Computed values

Crystal & Symmetry & System & Functional & Remark & Result \\
\hline
Ba2GaBi4 & I4/mmm, tetragonal & - & r²SCAN+rVV10 & - & volume-normalised absorption cross-section of a small spherical particle in water over 400–700 nm 22 μm²/μm³; volume-normalised absorption cross-section of a small spherical particle in water over 700–1350 nm 3.3 μm²/μm³ \\
Tl2ScInBr6 & R-3 & - & hybrid DFT (HSE06) & - & calculated electronic band gap 2.89 eV \\
Cs2TaSeBr5 & I4mm, tetragonal & - & r²SCAN+rVV10 & - & mean energy of the filled bromine 4p states measured from the valence band edge -1.96 eV \\
Zr8FeNiCo2 & P422 & 1 + 1 superlattice & MN12-L & - & calculated electronic band gap 0.00 eV \\
In2SnS5 & P1, triclinic & - & TM & - & m_h* (harmonic average over directions) 0.917 m₀ \\
KMnVS3 & Cmcm, orthorhombic & - & DFT (r2SCAN) & - & density of states effective mass for electrons 3.4 m₀; effective DOS N_c (T = 300 K) 1.6e+20 per cm³; energy offset of the next same-spin conduction band 0.28 eV; effective hole mass 0.39 m₀; m_h* (DOS) 1.1 m₀; valence-band effective DOS at 300 K 3.1e+19 per cm³ \\
TaVTi4Ga2 & I4/mmm, tetragonal & (001) biaxial strain, ε = +2% & hybrid DFT (HSE06) & doubtful & frequency of the lowest Γ-point optical mode (negative values denote imaginary frequencies) 43.28 cm^-1 \\
SrY2Ag2Al7 & C2/m, monoclinic & neutral interstitial Sr, 36 atoms per supercell & DFT-PBEsol & - & mean density of states in a window of roughly ±0.4 eV centred on E_F 0.366 states/eV per atom \\
Al5Sb3Te3 & Pmm2, orthorhombic & - & r²SCAN+rVV10 and r²SCAN & - & frequency of the most intense IR-active phonon 311 cm^-1; I_IR of the strongest band 524 km/mol; total IR intensity 2950 km/mol; max. polar LO freq. 365 cm^-1 \\
Rb2HfS3 & Pnma, orthorhombic & - & DFT (r2SCAN) & - & incompressibility 26 GPa \\
Tl2PbHfS4 & C2/c & - & hybrid DFT (HSE06) & - & calculated smallest valence-to-conduction band separation at the same k-point 2.34 eV; calculated band gap including spin-orbit coupling 1.13 eV; calculated min. direct gap (incl. SOC) 2.09 eV \\
C18H20N8NiO2 & P-1, triclinic & - & hybrid DFT (HSE06) & - & calculated electronic band gap 3.60 eV \\
LaMg2Sn & P4/mmm & - & DFT (r2SCAN) & - & D(E_F) with spin-orbit interaction 0.42 per eV per atom \\
film of hexagonal MoP(10-10) on orthorhombic Fe3Al2Si4(021) & - & - & r²SCAN+rVV10 & - & separation work 2.90 J m-2; shortest interatomic distance across the interface 2.15 Å; contact potential difference 0.870 eV \\
maricite-type AgMgVO4 & - & vanadium vacancy & r²SCAN with HSE06 band edges & further charges may be stable & (+1/0) donor level above the valence band 1.13 eV; (+1/0) donor level below the conduction band 2.69 eV \\
AgGaTeS & Cc, monoclinic & holes in the valence band & HSE06 with spin–orbit coupling & - & highest power factor normalised by the relaxation time at 300 K with a Seebeck coefficient of magnitude no less than 100 microvolts per K 3.3 ×10¹⁰ W/(m K² s) \\
Si0.73Ca0.27O1.73 glass & - & - & r²SCAN+rVV10 & a learned potential made the glass; this method failed its lab check; its conductivities tend to be low & Allen–Feldman thermal conductivity κ_AF at T = 100 K 0.441 W m⁻¹ K⁻¹; Allen–Feldman thermal conductivity κ_AF at T = 150 K 0.602 W m⁻¹ K⁻¹; Allen–Feldman thermal conductivity κ_AF at T = 200 K 0.710 W m⁻¹ K⁻¹; Allen–Feldman thermal conductivity κ_AF at T = 250 K 0.787 W m⁻¹ K⁻¹; Allen–Feldman thermal conductivity κ_AF at T = 400 K 0.922 W m⁻¹ K⁻¹; Allen–Feldman thermal conductivity κ_AF at T = 500 K 0.971 W m⁻¹ K⁻¹ \\
Cu2Fe3V(PO4)6 & P1, triclinic & - & r²SCAN+U shifted to the HSE06 gap & - & refractive index extrapolated to infinite wavelength 1.95; high-frequency dielectric constant 3.80; real part of the complex refractive index at 589 nm 2.08; Δn (long-wavelength limit) 0.121; double refraction for 589 nm light 0.180; energy at which direct absorption first reaches 1 per micrometre 2.48 eV \\
Mg3ZnGa & P1, triclinic & - & DFT (r2SCAN) & - & PDOS(E_F) of zinc 3d orbitals per eV per atom of Zn 0.007; PDOS(E_F) of gallium 4s orbitals per eV per atom of Ga 0.069; PDOS(E_F) of gallium 4p orbitals per eV per atom of Ga 0.53 \\
NaCdCrCl6 & P-31c & - & r²SCAN+U+rVV10 & - & EFG V_zz (Na) -0.099 ×10²¹ V/m²; electric field gradient asymmetry η at the sodium nucleus 0.01; Na quadrupolar coupling constant C_Q (absolute value) 0.249 MHz; highest-frequency Na NQR line 0.125 MHz; EFG V_zz (Cd) 2.58 ×10²¹ V/m²; electric field gradient asymmetry η at the cadmium nucleus 0.00 \\
P2TeS6 & R3, rhombohedral & Cl substitutional on S, 9b position, fractional coordinates -0.01, 0.31, 0.97, optimal growth conditions for forming the defect & r²SCAN+rVV10 with HSE06 band edges & - & formation energy with the Fermi level at midgap 0.90 eV \\
HgGeS & P3m1, trigonal & conduction electrons & HSE06 with spin–orbit coupling & - & thermoelectric power (TEP) at 900 K with doping of 1e+18 per cubic centimetre -461 uV/K; thermoelectric power (TEP) at 900 K with doping of 1e+19 per cubic centimetre -370 uV/K; thermoelectric power (TEP) at 900 K with doping of 1e+20 per cubic centimetre -185 uV/K; thermoelectric power (TEP) at 900 K with doping of 1e+21 per cubic centimetre -69 uV/K \\
Sb3Te2Se2 & C2/m, monoclinic & - & r²SCAN+rVV10 & - & G-modulus 10.7 GPa; tensile modulus 29.1 GPa; Poisson's ratio σ 0.36; mass density 6.05 g/cc; bulk modulus −V(∂P/∂V) 32.4 GPa; universal anisotropic index 1.3 \\
crystalline HfWC2 on top of amorphous Al2O3 & - & - & DFT (r2SCAN) & a learned potential made the glass & vacuum WF of the gate electrode with the dielectric removed 3.505 eV; work of adhesion W_ad for rigid separation 1.524 J m-2 \\